| compound | symmetry | system | theory | remark | result |
|---|---|---|---|---|---|
| Sr2ZnI6 | P-31m | - | DFT (r2SCAN) | - | E_f -1.46 eV per atom |
| BeZn8Te9 | R3m | far pair | r²SCAN+SOC | doubtful: it includes the strain energy of another functional's geometry | pair interaction energy (negative = attractive) -0.049 eV |
| ordered Ge0.4375Si0.5625 | P1 | valence-band holes | HSE06 with spin–orbit coupling | - | (S²σ/τ)_max at T = 300 K 10 ×10¹⁰ W/(m K² s); (S²σ/τ)_max at T = 600 K 34 ×10¹⁰ W/(m K² s); (S²σ/τ)_max at T = 900 K 59 ×10¹⁰ W/(m K² s) |
| chalcopyrite silver aluminum sulfide | - | at 300 K | DFT (r2SCAN) | - | phonon frequency below which 50% of the heat is carried for a grain size of 100 nm 48 1/cm; phonon frequency below which 90% of the heat is carried for a grain size of 100 nm 343 1/cm |
| TlAgSbTe3 | P21/m | - | r²SCAN+rVV10 | - | ⟨q_Bader⟩(Tl) 0.46 e; ⟨q_Bader⟩(Ag) 0.10 e; ⟨q_Bader⟩(Sb) 0.66 e; ⟨q_Bader⟩(Te) -0.41 e |
| ordered Mg0.5Zn0.5Sc | P4mm | neutral N in an interstitial position, 32-atom cell, from the pure elements | PET-OMat-S (machine-learned potential) | - | ΔEf -3.17 eV |
| La5Ru3Ga2 | I213 | In replacing Ga, 1 in 8 | r²SCAN+SOC | doubtful: it includes the strain energy of another functional's geometry | substitution energy E_sub 0.27 eV |
| Y3Mg3Zn2Ga | P-62m | - | DFT (r2SCAN) | - | second-order elastic constant C11 91.9 GPa; second-order elastic constant C12 29.2 GPa; second-order elastic constant C13 55.4 GPa; second-order elastic constant C33 74.4 GPa; second-order elastic constant C44 58.7 GPa |